Calculated properties

According to r²SCAN, the B4 Ta3 (011) surface (#71) (terminated by B over B and B and, on the other side, terminated by Ta over Ta and Ta) has a mean surface energy γ of 3.70 J m-2 and a mean tensile surface stress τ (in-plane average) of 3.0 N/m.

At the r2SCAN+rVV10 level, the ordered AgIn0.5Ga0.5Te2 (001) surface (#82) (terminated by a half layer of AgGa over 2 Te) shows a mean surface energy γ of 0.61 J m-2 and a mean tensile surface stress τ (in-plane average) of 0.5 N/m.

At the r²SCAN level, the (101) surface of ScVP (P4/nmm) (ending in half a plane of Sc over Sc and, on the other side, ending in half a plane of Sc over V) shows a mean surface energy γ of 2.35 J m-2 and a mean tensile surface stress τ (in-plane average) of 0.8 N/m.

At the r²SCAN level, the Ge1 Os1 Sc1 (11-21) surface (#189) (terminated by OsGe over Sc and, on the other side, terminated by 2 Ge over 2 Sc) shows a mean surface energy γ of 1.90 J m-2 and a mean tensile surface stress τ (in-plane average) of 1.7 N/m.

According to r²SCAN, the orthorhombic Ru2Ge3 (100) surface (terminated by Ge over 2 Ru and, on the other side, terminated by Ge over Ge and Ru) has a mean surface energy γ of 2.02 J m-2 and a mean tensile surface stress τ (in-plane average) of 2.2 N/m.

According to r²SCAN, the Co2 In1 Sm1 (100) surface (#51) (terminated by Co over SmCoIn and, on the other side, terminated by SmCoIn over Co) has a mean surface energy γ of 1.39 J m-2 and a mean tensile surface stress τ (in-plane average) of 1.9 N/m.

At the r²SCAN level, the Ag1 B1 Se2 (101) surface (#122) (terminated by Se over B and, on the other side, terminated by Ag over Se) shows a mean surface energy γ of 0.30 J m-2, a depth of empty surface states below the conduction band minimum of 0.28 eV and a mean tensile surface stress τ (in-plane average) of 0.5 N/m.

At the r²SCAN level, the Au3 Ga4 Sr1 (100) surface (#123) (terminated by Au2Ga2 over SrAuGa2 and, on the other side, terminated by SrAuGa2 over Au2Ga2) shows a mean surface energy γ of 0.84 J m-2 and a mean tensile surface stress τ (in-plane average) of 1.5 N/m.

According to r²SCAN, the Ag1 Ho1 Sn1 (10-12) surface (#186) (terminated by a half layer of Ag over Sn and 2 Ho and, on the other side, terminated by a half layer of Ag over Sn) has a mean surface energy γ of 1.18 J m-2 and a mean tensile surface stress τ (in-plane average) of 0.8 N/m.

According to r²SCAN, the ordered Hf0.2Zr0.8Zn (001) surface (#123) (terminated by Zn over Zr, Zn, Zr, Zn and Hf and, on the other side, terminated by Zr over Zn, Zr, Zn and Hf) has a mean surface energy γ of 2.03 J m-2 and a mean tensile surface stress τ (in-plane average) of 3.0 N/m.

According to r²SCAN, the (101) surface of Ba2PdO2F2 (I4/mmm) (ending in F over Ba and, on the other side, ending in PdO over F) has a mean surface energy γ of 0.67 J m-2 and a mean tensile surface stress τ (in-plane average) of 0.9 N/m.

According to r²SCAN, the (01-18) surface of CuPt-ordered Ga2AsP (R3m) (ending in Ga2AsP over Ga2AsP) has a mean surface energy γ of 0.80 J m-2, a depth of empty surface states below the conduction band minimum of 0.31 eV and a mean tensile surface stress τ (in-plane average) of 0.6 N/m.

According to r²SCAN, the (110) surface of Hf2Ge (I4/mcm) (ending in 2 Hf over Hf and, on the other side, ending in Hf over 2 Ge) has a mean surface energy γ of 2.54 J m-2 and a mean tensile surface stress τ (in-plane average) of 1.2 N/m.

According to r²SCAN, the (10-11) surface of YPd2Ga3 (P6/mmm) (ending in YGa2 over Pd and, on the other side, ending in Pd over Ga) has a mean surface energy γ of 1.47 J m-2 and a mean tensile surface stress τ (in-plane average) of 1.9 N/m.

At the r²SCAN level, the Ca1 O6 Pd1 Pt2 (131) surface (#65) (terminated by O over CaPtO2 and, on the other side, terminated by O over PdPt) shows a mean surface energy γ of 1.67 J m-2 and a mean tensile surface stress τ (in-plane average) of 0.4 N/m.

According to r²SCAN, the B1 Cu1 Hg2 Se4 (001) surface (#82) (terminated by Cu (out of CuHg) over 2 Se and, on the other side, terminated by Hg (out of CuHg) over 2 Se) has a mean surface energy γ of 0.39 J m-2 and a mean tensile surface stress τ (in-plane average) of -0.2 N/m.

According to r²SCAN, the Au3 Ca3 In1 (100) surface (#62) (terminated by Ca over In and, on the other side, terminated by Ca over Ca and Au) has a mean surface energy γ of 0.83 J m-2 and a mean tensile surface stress τ (in-plane average) of 0.8 N/m.

According to r2SCAN+rVV10, the (001) surface of La4AsS3 (I4/mmm) (ending in La2AsS over La2S2 and, on the other side, ending in La2S2 over La2AsS) has a mean surface energy γ of 0.81 J m-2 and a mean tensile surface stress τ (in-plane average) of 1.2 N/m.

At the r²SCAN level, the Co4 Ga3 Ta1 (101) surface (#139) (terminated by Co over Ga, Co and Ta and, on the other side, terminated by Ga over Co, Ga, Co and Ta) shows a mean surface energy γ of 2.12 J m-2 and a mean tensile surface stress τ (in-plane average) of 2.5 N/m.

According to r²SCAN, the (101) surface of EuRhSi3 (I4mm) (ending in half a plane of Eu over Si) has a mean surface energy γ of 1.36 J m-2 and a mean tensile surface stress τ (in-plane average) of 1.6 N/m.

At the r²SCAN level, the (001) surface of RhIr3 (I4/mmm) (ending in 2 Ir over RhIr and, on the other side, ending in RhIr over 2 Ir) shows a mean surface energy γ of 3.08 J m-2 and a mean tensile surface stress τ (in-plane average) of 3.2 N/m.

According to r²SCAN, the Ce1 Ru2 Si2 (001) surface (#139) (terminated by Si over 2 Ru and, on the other side, terminated by Ce over Si) has a mean surface energy γ of 1.54 J m-2 and a mean tensile surface stress τ (in-plane average) of 0.3 N/m.

According to r²SCAN, the Ba8 In8 O19 (110) surface (#8) (terminated by Ba over O and InO and, on the other side, terminated by Ba over O and In2O3) has a mean surface energy γ of 0.99 J m-2, a depth of empty surface states below the conduction band minimum of 0.34 eV and a mean tensile surface stress τ (in-plane average) of 0.0 N/m.

According to r²SCAN, the (100) surface of Ba2LaRuO6 (C2/m) (ending in 2 O over LaRu and, on the other side, ending in O over 2 Ba) has a mean surface energy γ of 0.93 J m-2 and a mean tensile surface stress τ (in-plane average) of 1.2 N/m.

At the r²SCAN level, the ordered LaCuGe0.5Si0.5 (0001) surface (#187) (terminated by La over CuSi and, on the other side, terminated by CuGe over La) shows a mean surface energy γ of 1.60 J m-2 and a mean tensile surface stress τ (in-plane average) of 2.1 N/m.

At the r2SCAN+U level, the (001) surface of Ca2MnWO6 (P21/c) (ending in O over O and MnW and, on the other side, ending in O over 2 Ca) shows a mean surface energy γ of 1.27 J m-2, a height of occupied surface states above the valence-band maximum (VBM) of 0.49 eV and a mean tensile surface stress τ (in-plane average) of 0.6 N/m.

According to r²SCAN, the Mn2 Ta1 (10-11) surface (#194) (terminated by 2 Mn over Mn and, on the other side, terminated by Ta over TaMn) has a mean surface energy γ of 2.65 J m-2 and a mean tensile surface stress τ (in-plane average) of 0.8 N/m.

At the r2SCAN+rVV10 level, the 3R-WSe2 (0001) surface (terminated by Se over W) shows a mean surface energy γ of 0.19 J m-2, an E_cleav of 24.0 meV/Å^2 and a mean tensile surface stress τ (in-plane average) of 0.1 N/m.